Simulation summary

1. Zn4HgS5 (space group I-4, #82): HSE unit cell volume 420.0 Å³, number of formula units Z 2, volume per atom 21.00 Å³
2. V3Ti (space group Fm-3m, #225): DFT-LDA unit cell volume 212.7 Å³, number of formula units Z 4
3. B20 ReSi: r²SCAN volume of the conventional unit cell 108.4 Å³, number of atoms in the cell 8
4. MoCu2 (space group R-3m): HSE cell volume V (hexagonal axes, Z = 3) 120.6 Å³
5. Bi2Ni3S2 (space group Pmma, #51): r²SCAN unit cell volume 260.7 Å³, number of atoms in the cell 14
6. V3Cu2AgSr2O12 (space group Fddd, #70): r2SCAN+U cell volume V (320 atoms) 4074 Å³, volume per atom 12.73 Å³
7. fluorite-type NiSi2: revTPSS cell volume V 155.2 Å³, number of atoms in the cell 12
8. Co9NbTa2 (space group P-3m1, #164): GGA-PBEsol volume of the conventional unit cell 138.3 Å³, number of atoms in the cell 12
9. BiTi2As3 (space group Fmm2, #42): r2SCAN+rVV10 unit-cell volume 445.7 Å³, number of formula units Z 4, volume per atom 18.57 Å³
10. CdFe5O8 (space group F-43m, #216): GGA-PBE unit cell volume 641.9 Å³, number of atoms in the cell 56
11. WMoAuAl5 (space group Pmm2): GGA-PBEsol cell volume 120.0 Å³, number of atoms in the cell 8
12. ULiSiO5 (space group P21/c, #14): r²SCAN unit cell volume (Z = 4) 443.5 Å³, volume per atom 13.86 Å³
13. Cr5Pb (space group Cmmm): r²SCAN (remark: doubtful: it relaxed to a cell whose proportions differ from the given one's by over 8%) unit cell volume (12 atoms) 195.6 Å³
14. HgCd2BeSe4 (space group Pm, #6): revPBE unit cell volume 217.4 Å³, number of atoms in the cell 8
15. ordered Mg0.125Cd0.875Te (space group F-43m, #216): r2SCAN+rVV10 unit cell volume (64 atoms) 2204 Å³
16. CaLaFeSnO6 (space group Pc): r2SCAN+U cell volume V 248.6 Å³, number of atoms in the cell 20